Ti2Al3 [Fdd2, #43] was studied in DFT (r2SCAN) (remark: metallic, and in good metals electrons carry most of the heat), where its electronic part of the thermal conductivity at 300 K derived from the electrical resistivity via the W–F law equals 25 W m-1 K-1, its B/G ratio equals 1.46, its longitudinal wave speed c_L equals 7.84 km/s, its transverse elastic wave velocity v_t equals 4.69 km/s, its average elastic wave velocity v_m equals 5.19 km/s, its Debye temperature θ_D equals 614 K and its minimum lattice thermal conductivity equals 1.5 W m-1 K-1. ErPdIn [P-62m, #189] was studied in DFT (r2SCAN) (remark: metallic, and in good metals electrons carry most of the heat), where its electronic part of the thermal conductivity at 300 K derived from the electrical resistivity via the W–F law equals 15 W m-1 K-1, its B/G ratio equals 3.09, its longitudinal wave speed c_L equals 3.75 km/s, its transverse elastic wave velocity v_t equals 1.78 km/s, its average elastic wave velocity v_m equals 2.00 km/s, its Debye temperature θ_D equals 216 K and its minimum lattice thermal conductivity equals 0.53 W m-1 K-1. Ti4C3O [Cmmm, #65] was studied in DFT (r2SCAN) (remark: metallic, and in good metals electrons carry most of the heat), where its electronic part of the thermal conductivity at 300 K derived from the electrical resistivity via the W–F law equals 45 W m-1 K-1, its B/G ratio equals 1.37, its longitudinal wave speed c_L equals 10.0 km/s, its transverse elastic wave velocity v_t equals 6.11 km/s, its average elastic wave velocity v_m equals 6.75 km/s, its Debye temperature θ_D equals 933 K and its minimum lattice thermal conductivity equals 2.7 W m-1 K-1. Hf5Ge3 [P63/mcm, #193] (T = 300 K) was studied in DFT (r2SCAN) (remark: metallic, and in good metals electrons carry most of the heat; the lattice part leaves out scattering by electrons, so may be too high), where its electronic part of the thermal conductivity at 300 K derived from the electrical resistivity via the W–F law equals 20 W m-1 K-1, its grain-interior phonon thermal conductivity parallel to a at 100 nm grain size equals 3.7 W m-1 K-1, its b-axis κ_ph within one 100 nm crystallite equals 3.7 W m-1 K-1 and its κ_L along c in a single 100 nm grain equals 7.3 W m-1 K-1.